[HSE06 hybrid DFT] trigonal Al₄V₂O₉ (P3̄c1, No. 165): bulk modulus in HSE06 = 249 GPa, shear modulus in HSE06 = 105 GPa, Young's modulus in HSE06 = 277 GPa